Formula & Symmetry & Theory & Remark & Result \\
\hline
Cs$_{3}$O (tricesium monoxide) & P6$_{3}$/mcm, no. 193 & r2SCAN+D3 & - & net moment per formula unit 0.00 μB \\
OsRbF$_{6}$ & R$\bar{3}$m, no. 166 & PBEsol0 & other calculations of this phase find no net moment & net magnetic moment 3.00 μB per formula unit \\
MnAsTe & P21/c & r2SCAN & - & total magnetic moment per formula unit 4.00 μB \\
VZr$_{2}$S$_{2}$Se$_{4}$ & P3m1, no. 156 & HSE03 & another spin order may be lower & magnetic moment per formula unit 1.18 μB \\
TiTl$_{2}$LiCl$_{6}$ & C2/m, no. 12 & r2SCAN+U+rVV10 & - & total spin moment per formula unit 0.00 μB \\
Ba$_{2}$MnO$_{4}$H & P2$_{1}$, no. 4 & r2SCAN+rVV10 & - & net magnetisation per formula unit 4.0 μB \\
Ag$_{7}$Ba$_{2}$ & Cmcm, no. 63 & r2SCAN+rVV10 & - & magnetic moment 0.00 μB per formula unit \\
TiLi$_{2}$Te$_{3}$ & C2/m, no. 12 & r2SCAN+rVV10 & - & magnetic moment 0.00 μB per formula unit \\
Sc$_{4}$GeTe$_{3}$ & C2/m, no. 12 & r2SCAN & - & net moment per formula unit 0.00 μB \\
PtNb$_{2}$Se$_{6}$ & C2/m, no. 12 & r2SCAN+D4 & - & total magnetic moment 0.00 μB/formula unit \\
HfAlO$_{2}$N & C2/m, no. 12 & r2SCAN & - & total spin moment 0.00 μB per formula unit \\
FePt (iron platinum) & Pm$\bar{3}$m, no. 221 & SCAN+rVV10 & not the ground state & total spin moment 3.55 μB/formula unit \\
Ni$_{3}$InF$_{7}$ & Imma, no. 74 & r2SCAN & - & magnetic moment 0.00 μB/formula unit \\
BaGa2As2O7 & Pnma & r2SCAN & - & magnetic moment per formula unit 0.00 μB \\
Mn2AlPt & P4/mmm & HISS & not the ground state & magnetic moment per formula unit 8.21 μB \\
PmPaO4 & I41/amd & r2SCAN & 4f moments left out & total magnetic moment 0.00 μB per formula unit \\
YSb$_{2}$O$_{4}$I & P4/mmm, no. 123 & r2SCAN+rVV10 & - & magnetic moment per formula unit 0.00 μB \\
GaZnHgAgSe4 & #82 & r2SCAN+rVV10 & - & magnetic moment 0.00 μB per formula unit \\
ZnMnTe$_{2}$ & R3m, no. 160 & LDA & not the ground state & total spin moment 4.71 μB per formula unit \\
Co6In2SnSb & P-6m2 & BLYP & another spin order may be lower & total spin moment 5.52 μB per formula unit \\
FeKRb$_{2}$F$_{5}$ & Imm2, no. 44 & r2SCAN+U & the magnetic order is undecided & magnetic moment 4.00 μB per formula unit \\
ScYSr$_{3}$As$_{4}$ & P2$_{1}$/m, no. 11 & r2SCAN & - & total spin moment per formula unit 0.00 μB \\
AlFeO3 & R-3c & r2SCAN & another spin order may be lower & magnetic moment 5.0 μB/formula unit \\
MnNi$_{7}$Mg$_{24}$O$_{32}$ & Pm$\bar{3}$m, no. 221 & r2SCAN+U & - & total spin moment per formula unit 3.00 μB \\